Computed values

PtErSb (F-43m, #216) by r2SCAN -> isochoric molar heat capacity at 50 K 32.7 J/(mol K), isochoric molar heat capacity at 100 K 58.5 J/(mol K), isochoric molar heat capacity at 200 K 70.2 J/(mol K), isochoric molar heat capacity at 298 K 72.6 J/(mol K), isochoric molar heat capacity at 600 K 74.4 J/(mol K), isochoric molar heat capacity at 1000 K 74.7 J/(mol K)